Formula, Space group, Functional, Result
Li₃OI, Pm3̄m, WC, volume of the conventional unit cell (Z = 1) 70.92 Å³; volume per atom 14.18 Å³
Pt₄SSe₄Te₃, P3m1, PBE+D3(BJ), volume of the conventional unit cell 250.7 Å³; number of formula units Z 1